3C-SiC (F-43m), Ti on Si's site, in the growth that favours it most by r²SCAN with HSE06 band edges -> formation energy (EF = Eg/2) 2.44 eV
SnAlRu2 (Fm-3m), (111) surface plane, terminated by half a layer of Sn over Ru by r2SCAN meta-GGA -> average surface stress (fxx + fyy)/2 (positive in tension) 3.4 N/m
CdS0.0625Se0.625Te0.3125/In0.125Ga0.875As0.125Sb0.875 heterostructure, strained to GaSb (110) by HSE06 with spin–orbit coupling (remark: this method failed a lab check: barrier for electrons) -> conduction band offset (second layer relative to the first layer) 0.270 eV
Hg(CF3SO3)2·2H2O (P-1) by r²SCAN+rVV10 -> hull distance 135 meV per atom, cohesive energy of the solid 3.94 eV/atom, calculated density 3.30 g/cm^3, SOC-corrected formation energy -1.344 eV/atom
TiInBa2S5 (Cmc2_1) by HSE06 hybrid DFT -> magnitude of the largest Ti magnetic moment within atomic spheres 0.80 Bohr magnetons
AgNd3SiSe7 (P6_3) by r²SCAN+rVV10 -> modulus of rigidity 32.4 GPa, Young's modulus 83.1 GPa, Poisson's ratio ν 0.28, calculated density 6.28 g/cm^3, inverse volume compressibility 63.4 GPa, elastic anisotropy index Aᵁ 0.02
In2MnSe3S (P1), at T = 600 K by r²SCAN+rVV10 -> frequency below which phonons contribute 50% of κL 31 cm^-1, frequency below which phonons contribute 90% of κL 56 cm^-1
Co3Si (P63/mmc), Mo substituting for Co, 1 in 18 by r2SCAN meta-GGA -> substitution energy E_sub 0.41 eV
BiSb2Te4 (R-3m) by r²SCAN+rVV10 -> calculated density 6.95 g/cm^3, energy above the convex hull of competing phases 78 meV per atom, cohesive energy of the solid 2.67 eV/atom, DOS at the Fermi level 0.49 per eV per atom
1L-PtSeS/1L-MoxW1−xTe2 (x = 0.5) by r²SCAN+rVV10 -> binding energy per unit area 16.1 meV/Å^2, interlayer distance 3.58 Å
MoSn2NaF8 (P-1) by r²SCAN+U -> hull distance 42 meV per atom, calculated density 4.25 g/cm^3, SOC-corrected formation energy -2.615 eV/atom
CsSmSiS4 (P212121) by HSEsol -> ΔEf -1.64 eV/atom
YMgAgGa (F-43m) by r2SCAN meta-GGA -> unscreened free-carrier plasma energy ħω_p 5.32 eV, lowest-energy plasmon 12.70 eV, solar energy absorption of an opaque layer 42 %, T_lum (film thickness 10 nm) 24 %, average interband dielectric loss factor ε″ over the 800–2500 nm band 21
Ga2CrNb3C2 (P3m1) by r2SCAN meta-GGA -> magnetisation μ0M 0.24 T, spin polarization P at the Fermi energy 16 %
GaBiO2S (P4mm) by r2SCAN meta-GGA -> maximum e33 over all directions 1.72 C m⁻², largest longitudinal piezoelectric modulus d 21.6 pC/N, max. shear d coefficient 51.4 pC/N, magnitude of the hydrostatic piezoelectric coefficient dh 8.6 pC/N, maximum longitudinal piezoelectric voltage coefficient 85.5 mV m/N, maximum thickness-mode electromechanical coupling coefficient k_t² 9.7 %
Zn2LaCaSi2 (P-3m1) by r2SCAN meta-GGA -> density of states at the Fermi energy 0.41 per eV per atom
La5Li5Si4N12 (P-4b2), La-site Mg, Wyckoff position 2d (0, 0.5, 0.5) by HSE06 hybrid DFT (remark: further charges may be stable) -> charge-state transition level (0/-) referenced to the VBM 0.70 eV, charge-state transition level (0/-) under the CBM 2.84 eV
MnFe4Co2Pt (I4/mmm) by rVV10 (remark: without LO-TO splitting) -> highest optical phonon frequency at Γ 303 cm^-1
GaPt2Ca5 (I4/mcm) by r2SCAN meta-GGA -> mean Ca Bader volume 16.3 Å3, mean Pt Bader volume 37.5 Å3, mean Ga Bader volume 56.8 Å3
ordered Hg0.125Cd0.875Te (F-43m) by r²SCAN+rVV10 -> density of states effective mass for electrons 0.079 m₀, electron effective density of states (Nc) at room temperature 5.6e+17 cm⁻³, energy distance from the lowest conduction band to the next 0.75 eV, hole effective mass mh* 0.56 m₀, valence band DOS mass 1.6 m₀, effective valence band density of states (300 K) 5.2e+19 cm⁻³
Sn2AuPtSr (P4/nmm), (001) surface plane, terminated by half a layer of Au over Sn by r2SCAN meta-GGA -> outward displacement of the outermost Au atoms relative to the slab centre -0.58 Å
ScSe (scandium monoselenide) (P6_3/mmc), (20-21) surface plane by r2SCAN meta-GGA -> E_vac − EF 3.08 eV
tetragonal Pb2CsCl5, (102) surface plane, terminated by Pb over 2 Cl, from the bulk band edges by r²SCAN+rVV10 -> E_vac − E_VBM 6.61 eV
CaSnO3 (calcium metastannate) (Pnma), V_O migration, ion charge: -2, path: the easiest by r²SCAN on a learned potential's paths -> migration barrier 0.71 eV
Cd2HgSeS2 (Cmc2_1) by HSE06 with spin–orbit coupling -> σ/τ (undoped, 900 K) 0.0014 ×10¹⁸ per Ω m s
GaCsP (Immm), (100) surface plane, film 5.8 angstroms in thickness by HSE06 hybrid DFT (remark: doubtful: the run may have ended in a false, metastable or unconverged electronic or spin state) -> calculated energy band gap 0.00 eV
ZnInAlS4 (I-4), at 300 K by r2SCAN meta-GGA -> frequency at 50% cumulative lattice thermal conductivity for 100 nm grains 55 cm^-1, frequency at 90% cumulative lattice thermal conductivity for 100 nm grains 90 cm^-1
SrMg2Bi2 (P-3m1) by HSE06 hybrid DFT -> calculated energy band gap 1.07 eV
Pb2CuO2H2Cl3 (I4_1/acd) by r²SCAN shifted to the HSE06 gap with spin–orbit coupling -> RI at 589 nm (polarization ⊥ c) 2.12, refractive index n in the crystallographic c direction at λ = 589 nm 2.13
Mo2VO6 (P4_2/mnm), (100) surface plane, terminated by 3 O over VMo2 by r2SCAN meta-GGA -> average surface stress (fxx + fyy)/2 (positive in tension) -0.6 N/m
SrCuSb (P63/mmc), O on Sb's site, in the growth that favours it most by r²SCAN+rVV10 with HSE06 band edges -> formation energy (EF = Eg/2) 3.69 eV
PtNi2Si (Fmmm) by HSE06 hybrid DFT -> calculated fundamental gap including spin–orbit effects 0.00 eV